Computed values

Crystal	Symmetry	Theory	Result
rock-salt TiC	-	r2SCAN meta-GGA	unit-cell volume (8 atoms) 81.24 Å³
SbSeBr	P6<sub>3</sub>mc	DFT-LDA	volume of the unit cell 167.1 Å³; number of atoms in the cell 6; volume per atom 27.84 Å³
Mg2Hg2Se2TeS	Pm	PET-OMat-S (machine-learned potential)	unit-cell volume 234.7 Å³; number of atoms in the cell 8
Li<sub>2</sub>CaMnI<sub>6</sub>	R3	r²SCAN+U+rVV10	unit cell volume (hexagonal axes) 985.2 Å³; number of formula units Z 3
CaNi<sub>4</sub>GeP<sub>2</sub>	P4/mmm	r2SCAN meta-GGA	unit cell volume (8 atoms) 110.0 Å³
C<sub>10</sub>H<sub>8</sub>As<sub>3</sub>O<sub>6</sub>Ta	C2	HSE06+D3	volume of the conventional unit cell 782.3 Å³; number of formula units Z 2
Ir3Cu	Pmmm	r2SCAN meta-GGA	unit cell volume 54.53 Å³; number of atoms in the cell 4
zinc-blende MgS	-	PBEsol+D3(BJ)	unit cell volume (8 atoms) 178.6 Å³
orthorhombic HgO	-	r²SCAN+rVV10	cell volume V (Z = 4) 128.2 Å³
ZrSn2S4Se2	Cm	r²SCAN+D3(BJ)	cell volume V (Z = 2) 437.5 Å³; volume per atom 24.31 Å³
Li<sub>3</sub>AgSr<sub>4</sub>As<sub>4</sub>	I-42m	HSE06 hybrid DFT	cell volume V (24 atoms) 569.9 Å³
Ac<sub>2</sub>HgO<sub>2</sub>S<sub>2</sub>	P-3m1	r²SCAN+rVV10	cell volume (7 atoms) 178.9 Å³